{"formula": "Pb2Mn3O8", "sg": "C2/m", "xc": "PBE", "density [g/cc]": 6.73, "energy above the convex hull of competing phases [meV per atom]": -56, "cohesive energy of the solid [eV per atom]": 4.83}
{"formula": "RuCeSi", "sg": "P4/nmm", "xc": "r2SCAN", "density [g/cc]": 7.31, "energy above the convex hull of competing phases [meV per atom]": 9, "cohesive energy of the solid [eV per atom]": 5.81, "DOS at the Fermi level [per eV per atom]": 1.00}
{"formula": "CaTl2Pb", "sg": "P3121", "xc": "r2SCAN", "density [g/cc]": 9.50, "energy above the convex hull of competing phases [meV per atom]": 9, "cohesive energy of the solid [eV per atom]": 2.59, "DOS at the Fermi level [per eV per atom]": 0.48}
{"formula": "β-NiZn", "sg": "Pm-3m", "xc": "r2SCAN", "density [g/cc]": 8.90, "energy above the convex hull of competing phases [meV per atom]": 11, "cohesive energy of the solid [eV per atom]": 3.31, "DOS at the Fermi level [per eV per atom]": 0.39}
{"formula": "CuCs₅O₂S", "sg": "P4/mmm", "xc": "r2SCAN+rVV10", "density [g/cc]": 4.24, "energy above the convex hull of competing phases [meV per atom]": 30, "cohesive energy of the solid [eV per atom]": 3.07}
{"formula": "ThAl2", "sg": "P6/mmm", "experiment": "density = 6.84 g/cm³ (AlB2 type, powder, experimental density)", "xc": "PBEsol", "density [g/cc]": 6.95, "DOS at the Fermi level [per eV per atom]": 0.20}
{"formula": "Pb₂HgCa", "sg": "P4/mmm", "xc": "r2SCAN", "density [g/cc]": 9.81, "energy above the convex hull of competing phases [meV per atom]": 40, "cohesive energy of the solid [eV per atom]": 2.42, "DOS at the Fermi level [per eV per atom]": 0.39}
{"formula": "Eu₂IBrF₂", "sg": "P4mm", "xc": "r2SCAN+rVV10", "density [g/cc]": 6.54, "energy above the convex hull of competing phases [meV per atom]": 7, "cohesive energy of the solid [eV per atom]": 4.77}
{"formula": "ZnRhTi", "sg": "P4/mmm", "xc": "PBE", "density [g/cc]": 8.10, "energy above the convex hull of competing phases [meV per atom]": 4, "cohesive energy of the solid [eV per atom]": 4.62, "DOS at the Fermi level [per eV per atom]": 0.43}
{"formula": "rhombohedral indium zinc sulfide", "experiment": "density = 4.38 g/cm³ ((III)a layered polytype)", "xc": "PBE", "density [g/cc]": 4.16, "energy above the convex hull of competing phases [meV per atom]": 63, "cohesive energy of the solid [eV per atom]": 3.15}
{"formula": "LiCuSn4Te5", "sg": "I-4", "xc": "r2SCAN", "density [g/cc]": 6.03, "energy above the convex hull of competing phases [meV per atom]": 64, "cohesive energy of the solid [eV per atom]": 3.02}
{"formula": "aluminium monosulfide (AlS)", "sg": "P3̄m1", "xc": "r2SCAN+rVV10", "density [g/cc]": 2.23, "energy above the convex hull of competing phases [meV per atom]": 50, "cohesive energy of the solid [eV per atom]": 4.41}